First-principles data

[r²SCAN] DyAu2In [Fm-3m] (remark: 4f levels left out): energy above hull = 0.0 meV/atom, states at Fermi level = 0.38 per eV per atom, unenhanced Sommerfeld coefficient = 3.56 mJ/(mol K²), density = 13.38 g/cm³, formation energy with spin-orbit coupling = -0.792 eV/atom
[r²SCAN] orthorhombic Ag4La3Si4 [Immm]: energy above hull = 41 meV/atom, cohesive energy = 4.35 eV/atom, states at Fermi level = 0.28 per eV per atom, unenhanced Sommerfeld coefficient = 7.3 mJ/(mol K²), density = 6.74 g/cm³
[r²SCAN] hexagonal Al2CaSi2 [P6_3/mmc]: energy above hull = 35 meV/atom, cohesive energy = 4.04 eV/atom, states at Fermi level = 0.15 per eV per atom, unenhanced Sommerfeld coefficient = 1.75 mJ/(mol K²), density = 2.36 g/cm³; vs lab value: Al2CaSi2 (Al2CaSi2 type, P-3m1): Sommerfeld coefficient = 0.52 mJ/(mol K²) (relaxation calorimetry)
[r²SCAN] VCoRhIr [Pmmm]: energy above hull = 44 meV/atom, cohesive energy = 5.83 eV/atom, states at Fermi level = 0.66 per eV per atom, unenhanced Sommerfeld coefficient = 6.20 mJ/(mol K²), density = 13.07 g/cm³, formation energy with spin-orbit coupling = -0.342 eV/atom